Simulation summary

Within r²SCAN+U, clinopyroxene NaFeGe2O6 is found to have a valence-band separation Ev1 − Ev2 within the VBM spin channel of 0.00 eV.

AcON (No. 12) was studied in r²SCAN, where its valence-band separation Ev1 − Ev2 within the VBM spin channel equals 0.14 eV.

MgV(CO3)2 (R-3) was studied in r²SCAN+U, where its valence-band separation Ev1 − Ev2 within the VBM spin channel equals 0.04 eV.

Within r²SCAN+U, Ra2LaMoO6 (No. 12) is found to have a valence-band separation Ev1 − Ev2 within the VBM spin channel of 1.54 eV.

CsMo2O3(PO4)2 (No. 14) was studied in r²SCAN+U, where its valence-band separation Ev1 − Ev2 within the VBM spin channel equals 0.00 eV.

Within r²SCAN+rVV10, RbLaMnS3 (Cmcm) is found to have a valence-band separation Ev1 − Ev2 within the VBM spin channel of 0.00 eV.

Within r²SCAN, Eu5(PO4)3Cl (P63/m) is found to have a valence-band separation Ev1 − Ev2 within the VBM spin channel of 0.00 eV.

Within r²SCAN+U, Ti2VO5 (No. 15) is found to have a valence-band separation Ev1 − Ev2 within the VBM spin channel of 0.00 eV.

Within r²SCAN+U, Li2VSiO5 (lithium vanadyl silicate) (No. 129) is found to have a valence-band separation Ev1 − Ev2 within the VBM spin channel of 0.00 eV.

Within r²SCAN+U, Ca2TaVO6 (No. 2) is found to have a valence-band separation Ev1 − Ev2 within the VBM spin channel of 0.03 eV.

Ni3Mo2O8(TeO3) (C2/m) was studied in r²SCAN+U, where its valence-band separation Ev1 − Ev2 within the VBM spin channel equals 0.03 eV.

W6PCl17 (No. 5) was studied in r²SCAN+U+rVV10, where its valence-band separation Ev1 − Ev2 within the VBM spin channel equals 0.00 eV.

Mn3Sc3S8 (C2/m) was studied in r²SCAN, where its valence-band separation Ev1 − Ev2 within the VBM spin channel equals 0.08 eV.

Within r²SCAN+U, Fr2KVF6 (R-3m) is found to have a valence-band separation Ev1 − Ev2 within the VBM spin channel of 0.00 eV.

CaAgW2O8 (No. 2) was studied in r²SCAN, where its valence-band separation Ev1 − Ev2 within the VBM spin channel equals 0.98 eV.

Within r²SCAN, Sr2Cu3O5 (No. 65) is found to have a valence-band separation Ev1 − Ev2 within the VBM spin channel of 0.29 eV.